Computed values

crystal; symmetry; theory; elastic constant C44 [GPa]; Poisson's ratio (Hill average); longitudinal speed of sound in a polycrystal [km/s]; transverse speed of sound in a polycrystal [km/s]; elastic Debye temperature [K]
FeRhF6; R-3; PET-OMat-S (machine-learned potential); 55.07; 0.132; 4.295; 2.796; 388.5